First-principles data

We ran r2SCAN meta-GGA on monoclinic LiSeF<sub>5</sub> (Cc, monoclinic) and found that its hole effective mass along a direction 3° from [10−1] is 4.0 m_0 and its hole effective mass along a direction 11° from [101] is 38 m_0.

When cubic zirconium monogermanide (ZrGe) (Fm-3m, cubic) is calculated with DFT-LDA, the volume is 19 Å^3/atom.

When orthorhombic Y<sub>2</sub>ZrSe<sub>5</sub> (Cmcm, orthorhombic) is calculated with r2SCAN+rVV10, the CBM effective mass is 1.10 m_0.

When TiWP2 (P-3m1) is calculated with r2SCAN meta-GGA, the mean Bader atomic volume of titanium is 9.7 Å³, the mean Bader atomic volume of tungsten is 13.9 Å³ and the mean Bader atomic volume of phosphorus is 17.7 Å³.

We ran DFT (PBEsol) on Sn<sub>Nb</sub> in tetragonal TiNbGe (I4/mmm, tetragonal) (1 in 10) and found that its D(E) averaged from about 0.4 eV below to about 0.4 eV above E<sub>F</sub> is 0.584 states/eV per atom.

When a (100) film of Sc4Ga2O (about 8 Å thick (on the ordered crystal's own axes)) is calculated with HISS, the D(E) averaged from about 0.2 eV below to about 0.2 eV above E<sub>F</sub> is 0.501 states/eV per atom.

When rhombohedral ZnAl (R-3m, rhombohedral) is calculated with DFT (PBEsol), the D(E) averaged from about 0.2 eV below to about 0.2 eV above E<sub>F</sub> is 0.334 states/eV per atom, the unscreened plasma energy averaged over polarisation directions is 10.43 eV, the intraband plasma energy for polarisation parallel to the basal plane is 10.06 eV, the c-axis Drude plasma frequency is 11.12 eV, the orientationally averaged ρλ figure of merit is 6.612 10⁻¹⁶ Ω m² and the basal-plane ρλ is 6.909 10⁻¹⁶ Ω m².

We ran r2SCAN+rVV10 on orthorhombic sulfuryl dichloride (SO<sub>2</sub>Cl<sub>2</sub>) (Fdd2, orthorhombic) and found that its n-type DOS effective mass is 2.3 m_0, its effective conduction band density of states (300 K) is 8.6e+19 cm^-3, its gap to the next-higher conduction band is 0.45 eV, its effective hole mass is 9.6 m_0, its hole DOS effective mass is 15 m_0 and its effective density of states for holes at room temperature is 1.5e+21 cm^-3.

When tetragonal NbMo<sub>4</sub>Pt<sub>2</sub>Rh (P-4m2, tetragonal) is calculated with DFT (PBEsol), the softest optical mode frequency at q = 0 (negative if unstable) is 62.56 cm-1.

We ran r2SCAN+D4 on rhombohedral Sc<sub>3</sub>Bi<sub>2</sub>N<sub>2</sub> (R-3m, rhombohedral) and found that its net magnetic moment μ is 0.0 μB/atom.

We ran r2SCAN + SOC on electrons in Ba6Sc2W3O18 (R-3m) and found that its max. power factor/τ (T = 300 K) is 19 ×10¹⁰ W/(m K² s), its max. power factor/τ (T = 600 K) is 22 ×10¹⁰ W/(m K² s) and its max. power factor/τ (T = 900 K) is 23 ×10¹⁰ W/(m K² s).

When trigonal In<sub>4</sub>Ga<sub>2</sub>Se<sub>5</sub>S (P3m1, trigonal) (+1.2% uniaxial strain along [1-100]) is calculated with HSE06+D3, the computed energy gap is 1.2 eV.

We ran HSE06 hybrid DFT on c-Zr3N4 (I-43d) (-1% biaxial strain in the (001) plane) and found that its softest optical mode frequency at q = 0 (negative if unstable) is 137.7 cm-1.

When monoclinic LaYMgO<sub>4</sub> (P2<sub>1</sub>/m, monoclinic) is calculated with r2SCAN meta-GGA, the net magnetic moment μ is 0.0 μB/atom.

When the cubic silicon(100)/tetragonal bismuth oxybromide (001) interface, lattice match 2 is calculated with r2SCAN+rVV10, the work of separation W<sub>sep</sub> is 0.302 J/m^2, the shortest interatomic distance across the interface is 2.65 Å and the interfacial dipole energy is -0.000356 eV.

We ran r2SCAN+U on Sr2NpO4 (Pbam) and found that its nearest-neighbour bond length d(Np–O) is 2.19 Å and its nearest-neighbour bond length d(Sr–O) is 2.49 Å.